Calculated properties

CaY4S7 (space group Cm) was studied in r2SCAN, where its hole mass (at 3° from the normal to the ab plane) equals 0.36 m_e, its hole mass (at 3° from a) equals 1.7 m_e and its hole mass (along b) equals 2.6 m_e.

Within r2SCAN+rVV10, monoclinic C<sub>9</sub>H<sub>18</sub>N<sub>2</sub>O<sub>4</sub> (space group P2<sub>1</sub>, monoclinic) is found to have a hole mass (along a) of 2.9 m_e and a hole mass (along b) of 19 m_e.